orthorhombic CaNiAl4 [Cmcm] was studied in r2SCAN, where its ωp equals 5.23 eV, its Fermi velocity vF (rms) equals 7.85 ×10⁵ m/s, its λ × ρ0 equals 14.8 ×10⁻¹⁶ Ω m², its min. plasma freq. equals 3.84 eV, its maximum Drude plasma frequency equals 6.22 eV and its resistivity scaling figure of merit ρλ for the best axis equals 10.6 ×10⁻¹⁶ Ω m².
Within r2SCAN, monoclinic Ba2Pt2ZnCd [C2/m] is found to have a density of states within about 0.4 eV of the Fermi energy of 0.431 states/eV per atom, a highest Γ-point phonon frequency of the simulation cell of 177.6 cm^-1 and a ΔE_mix vs. P63/mmc BaPtZn and P63/mmc BaPtCd of -0.820 meV/atom.